Computed values

- ScLi$_2$RbAs$_2$ (No. 164): LDA (remark: without LO-TO splitting) highest optical phonon frequency at Γ 480 cm^-1
- Ba$_{6}$Te$_{3}$SeI$_{2}$ (C2/m): r2SCAN+rVV10 nearest-neighbour bond length d(Ba–Se) 3.34 Å, nearest-neighbour bond length d(Ba–Te) 3.38 Å, nearest-neighbour bond length d(Ba–I) 3.53 Å
- Na$_{3}$ScBr$_{6}$ (P$\bar{3}$1c): r2SCAN+rVV10 modulus of the bromine nuclear quadrupole coupling e²Qq/h 81.3 MHz, highest-frequency Br NQR line 41.9 MHz
- PuLi$_2$RbCl$_6$ (No. 148): r2SCAN+U magnetization M 0.50 Bohr magnetons per atom
- Nb$_{2}$WO$_{6}$ (P4$_{2}$/mnm): r2SCAN+U E$_{hull}$ 82 meV/atom, density ρ 7.23 g/cm3
- Mg$_{2}$HgCdSe$_{4}$ (I$\bar{4}$2m), Cr substitutional on Mg (CrMg), growth conditions most conducive to defect formation: r2SCAN+rVV10 with HSE06 band edges formation energy at the VBM for charge state +3 0.45 eV, formation energy at the VBM for charge state +2 -0.06 eV, formation energy at the VBM for charge state +1 0.24 eV, formation energy at the VBM for charge state 0 1.22 eV, formation energy at the VBM for charge state -1 3.42 eV
- SrTeSe$_{2}$ (Pm), positive charge carriers (holes): r2SCAN + spin-orbit coupling (remark: The undoped crystal's own electrons and holes change the coefficient by 10 μV/K or more up to 10¹⁸ per cm³ at 600 K and up to 10¹⁹ at 900 K, and the second set's often at heavier doping and lower temperature too. Those values, of which some even have their sign reversed, hang on the gap, and on giving electrons and holes the same relaxation time. r2SCAN usually makes a gap too narrow. HSE06 gives these bands a gap of 0.78 eV) peak thermoelectric power factor per relaxation time at 300 K for a thermopower magnitude of 100 μV/K or more 4.9 ×10¹⁰ W/(m K² s)
- K$_{2}$ZnPt$_{2}$O$_{6}$ (C2/m): r2SCAN E$_{hull}$ 0.0 meV/atom, cohesion energy 4.10 eV atom⁻¹, density ρ 6.87 g/cm3, energy of formation including the spin-orbit interaction -1.243 eV atom⁻¹
- Y$_{2}$Pd$_{2}$In (P4/mbm), fixed Np$_{2}$Pd$_{2}$In cell: PBEsol average nearest-neighbor distance 2.810 Å, Y-site bond length averaged over the 6 nearest neighbours 2.922 Å
- Th(TeO$_{3}$)$_{2}$ (P2$_{1}$/c): r2SCAN Th-site V$_{zz}$ 27.3 ×10²¹ V/m², η$_{Q}$(Th) 0.28, modulus of the thorium nuclear quadrupole coupling e²Qq/h 2052 MHz, highest-frequency Th NQR line 606 MHz
- CsHoCdTe3 (Cmcm): r2SCAN+rVV10 shifted to the HSE06 gap index of refraction along a at a wavelength of 589 nm 2.89, refractive index for 589 nm light polarised parallel to the b-axis 2.63, real part of the refractive index for E ∥ c at 589 nm 2.88
- Mg2ZrO4 (C2/m), at 300 K: r2SCAN phonon thermal conductivity (κ$_{ph}$) 13 W/(m·K), monoisotopic lattice thermal conductivity 13 W/(m·K), lattice thermal conductivity at a grain size of 100 nm 7.0 W/(m·K), lattice thermal diffusivity 5.5 mm²/s, heat capacity at constant volume (C$_{v}$) 2.39 MJ/(m³ K), anharmonic phonon linewidth as a percentage of phonon frequency (weighted by heat capacity) 2.1